Computed values

Crystal  Symmetry  Functional  Result
InAl$_2$GaP$_4$  No. 25  PBEsol+D3(BJ)  unit-cell volume (8 atoms) 170.1 Å³; volume per atom 21.26 Å³
CsCl-type CdAg  -  r2SCAN  unit-cell volume 37.37 Å³; number of formula units Z 1
NbAlC  No. 129  PET-MAD-S 1.6 (machine-learned potential)  unit-cell volume (6 atoms) 76.72 Å³; volume per atom 12.79 Å³
CdZn3S4  P3m1  PET-OMat-S+D3(BJ) (machine-learned potential)  unit-cell volume 166.4 Å³; number of formula units Z 1; volume per atom 20.81 Å³
InGa$_2$Al$_3$PN$_5$  No. 8  PBEsol  unit-cell volume (Z = 2) 311.7 Å³; volume per atom 12.99 Å³
Eu$_2$VI$_6$  No. 148  PBE  unit-cell volume (hexagonal axes, 27 atoms) 1239 Å³
FrAlF$_4$·2H$_2$O  No. 15  r2SCAN  unit-cell volume (48 atoms) 581.3 Å³
Sn$_4$N$_4$At$_3$Br  No. 42  HSE06+D3(BJ)  unit-cell volume 1114 Å³; number of atoms in the cell 48
GaAlN2  Pmn21  MACE-MPA-0+D3(BJ) (machine-learned potential)  unit-cell volume 175.0 Å³; number of formula units Z 4
PTeAsSe$_2$  No. 8  PBE+D3(BJ)  unit-cell volume (20 atoms) 462.9 Å³
RuIrGeSi  No. 99  r2SCAN  unit-cell volume (4 atoms) 53.93 Å³; volume per atom 13.48 Å³
Ti$_4$MoC$_2$N$_3$  No. 160  r2SCAN  unit-cell volume (hexagonal axes) 295.9 Å³; number of formula units Z 3